{"formula": "Hf₄Mo₂C₃As₃", "sg": "No. 15", "xc": "r2SCAN", "energy above hull [meV/atom]": 20, "cohesive energy [eV/atom]": 6.50, "states at Fermi level [per eV per atom]": 0.27, "unenhanced Sommerfeld coefficient [mJ/(mol K²)]": 7.7, "density [g/cm³]": 10.88, "formation energy with spin-orbit coupling [eV/atom]": -0.822}